Calculated properties

Task: estimate the r2SCAN+rVV10 result for Rb2AgU3Se8 in Cm.
Answer: NN Ag–Se separation 2.67 Å, NN U–Se separation 2.78 Å and NN Rb–Se separation 3.37 Å

Task: estimate the r2SCAN result for Ni₁₆Zr₃Y₅As₁₂ in P6̄2m.
Answer: NN Ni–As separation 2.26 Å, NN Zr–As separation 2.65 Å and NN Y–As separation 2.94 Å

Q: What does r2SCAN+U+rVV10 give for Fe₂SbI₈ in Cm?
A: The NN Fe–I separation is 2.51 Å and the NN Sb–I separation is 2.93 Å.

Q: What does r2SCAN give for Li4CeSc3S8 in R-3m?
A: The NN Li–S separation is 2.58 Å, the NN Sc–S separation is 2.61 Å and the NN Ce–S separation is 2.76 Å.

Task: estimate the r2SCAN result for Rh₂Ni₅V in Pbam.
Answer: NN V–Rh separation 2.49 Å and dNN(Ni–Ni) 2.50 Å

Q: What does r2SCAN give for CdPbLi₂F₈ in Cmmm?
A: The NN Li–F separation is 1.92 Å, the NN Pb–F separation is 2.03 Å and the NN Cd–F separation is 2.12 Å.

Task: estimate the r2SCAN result for Rh₃Co₃Mo₂ in P6̄m2.
Answer: NN Mo–Co separation 2.61 Å, NN Co–Rh separation 2.62 Å and NN Mo–Rh separation 2.64 Å

Task: estimate the r2SCAN result for In₂Cu₂PdNiTi₂ in P4̄m2.
Answer: NN Ti–Cu separation 2.65 Å, NN Ti–Ni separation 2.65 Å, NN Cu–In separation 2.66 Å, NN Ni–In separation 2.66 Å and NN Pd–In separation 2.72 Å

Task: estimate the r2SCAN+rVV10 result for Bi₄Ba₁₀O₃ in I4/mmm.
Answer: NN Ba–O separation 2.69 Å and NN Ba–Bi separation 3.54 Å

Task: estimate the r2SCAN result for Al₅Zn₇La in Imm2.
Answer: dNN(Zn–Zn) 2.53 Å, NN Zn–Al separation 2.60 Å, dNN(Al–Al) 2.68 Å and NN La–Zn separation 3.11 Å

Task: estimate the r2SCAN+rVV10 result for C₇H₉FO₃ in P2₁2₁2₁.
Answer: NN H–O separation 0.99 Å, NN C–H separation 1.08 Å, NN C–O separation 1.23 Å, dNN(C–C) 1.35 Å and NN C–F separation 1.39 Å

Q: What does r2SCAN give for Al₄CoCa₂Ge₂ in I4/mmm?
A: The NN Co–Al separation is 2.43 Å, the NN Al–Ge separation is 2.72 Å and the NN Ca–Ge separation is 2.98 Å.

Task: estimate the r2SCAN+U result for FeLi₂F₆ in P4₂/mnm.
Answer: NN Fe–F separation 1.80 Å and NN Li–F separation 1.90 Å

Task: estimate the r2SCAN result for Ga₆AgBa in P4/mmm.
Answer: dNN(Ga–Ga) 2.58 Å, NN Ag–Ga separation 2.67 Å and NN Ba–Ga separation 3.49 Å

Q: What does r2SCAN+U give for K2Fe(SO4)2·2H2O in P-1?
A: The NN H–O separation is 0.97 Å, the NN S–O separation is 1.47 Å, the NN Fe–O separation is 2.09 Å and the NN K–O separation is 2.74 Å.

Task: estimate the r2SCAN+rVV10 result for Pd₃AgTe₆ in R3.
Answer: NN Pd–Te separation 2.70 Å and NN Ag–Te separation 2.77 Å

Task: estimate the r2SCAN+rVV10 result for BiLa₅Sb₄ in R3̄m.
Answer: NN La–Sb separation 3.27 Å and NN La–Bi separation 3.30 Å

Task: estimate the r2SCAN result for La3Cu8Ga3 in C2/m.
Answer: NN Cu–Ga separation 2.42 Å, dNN(Cu–Cu) 2.50 Å and NN La–Cu separation 2.81 Å

Task: estimate the r2SCAN+rVV10 result for C₆H₃F₃ in C2/c.
Answer: NN C–H separation 1.08 Å and NN C–F separation 1.34 Å

Q: What does r2SCAN+rVV10 give for Sn₅Se₄S in C2/m?
A: The NN Sn–S separation is 2.92 Å and the NN Sn–Se separation is 2.97 Å.

Q: What does r2SCAN give for SnAm₂S₅ in Pbam?
A: The NN Sn–S separation is 2.52 Å and the NN Am–S separation is 2.78 Å.

Q: What does r2SCAN give for AgIr₄Sc₅ in P4/mmm?
A: The NN Sc–Ir separation is 2.76 Å and the NN Sc–Ag separation is 2.99 Å.

Task: estimate the r2SCAN+rVV10 result for Bi₂Y₆Sb₃Te in C2/m.
Answer: NN Y–Sb separation 3.06 Å, NN Y–Bi separation 3.12 Å and NN Y–Te separation 3.16 Å

Q: What does r2SCAN+U give for Mo₂LaF₁₁ in Ibam?
A: The NN Mo–F separation is 1.99 Å and the NN La–F separation is 2.41 Å.

Task: estimate the r2SCAN result for InAg₃ in I4/mmm.
Answer: dNN(Ag–Ag) 2.96 Å and NN Ag–In separation 2.96 Å

Q: What does r2SCAN give for Zr₃C₂Sb in P6₃/mmc?
A: The NN Zr–C separation is 2.28 Å and the NN Zr–Sb separation is 3.03 Å.

Task: estimate the r2SCAN+rVV10 result for Er₂HoCs₃S₆ in C2/m.
Answer: NN Er–S separation 2.74 Å, NN Ho–S separation 2.75 Å and NN Cs–S separation 3.44 Å

Task: estimate the r2SCAN+rVV10 result for (NH₄)₂C₄N₁₂ in C2/m.
Answer: NN H–N separation 1.03 Å, dNN(N–N) 1.31 Å and NN C–N separation 1.34 Å

Q: What does r2SCAN give for NiTa₂P in Amm2?
A: The NN Ni–P separation is 2.17 Å, the NN Ta–Ni separation is 2.59 Å and the NN Ta–P separation is 2.59 Å.

Task: estimate the r2SCAN result for Sc2Ir6P in Fm-3m.
Answer: NN Ir–P separation 2.20 Å and NN Sc–Ir separation 2.91 Å

Q: What does r2SCAN give for Al₃TiSc₁₂ in P4/mmm?
A: The dNN(Sc–Sc) is 3.12 Å, the NN Sc–Al separation is 3.14 Å and the NN Sc–Ti separation is 3.14 Å.

Q: What does r2SCAN give for Al₄Ta₂Hf in I4/mmm?
A: The dNN(Al–Al) is 2.61 Å, the dNN(Ta–Ta) is 2.70 Å and the NN Hf–Al separation is 2.89 Å.